Task: estimate the DFT (r2SCAN) result for the Ti3SnO (130) surface (Cmcm, no. 63).
Answer: r2SCAN molecular adsorption energy of NH3 -1.08 eV